First-principles data

According to r²SCAN+U, wolframite-type MoNiO₄ in P2/c, #13 has a net magnetic moment μ of 0.00 μB per atom.

At the r2SCAN level, the (110) surface of Sn3Ge in P-4m2 shows a surface energy γ of 0.68 J m⁻².

According to r²SCAN+rVV10, amorphous Sb9Se91 (remark: a learned potential made the glass; its conductivities tend to be high) has a k_min(300 K) in the Cahill-Pohl model of 0.23 W/(m K), a high-temperature limit of the Cahill-Pohl minimum thermal conductivity of 0.23 W/(m K), a longitudinal wave velocity of 2.01 km s⁻¹ and a shear wave velocity of 1.07 km s⁻¹.

At the LDA level, Bi₂Ca₃Sr₂O₂ in P-4m2, #115 shows an electron effective mass m* of 0.13 m_e.